According to DFT-r2SCAN, TaMoIr2 in I4/mmm has a N(E_F) with SOC of 0.72 per eV per atom. According to DFT-HSE06, filled skutterudite ThRu4P12 has a calculated minimum direct band gap of 0.80 eV, a calculated E_g^SOC of 0.37 eV and a calculated smallest same-k valence-to-conduction gap with SOC of 0.79 eV.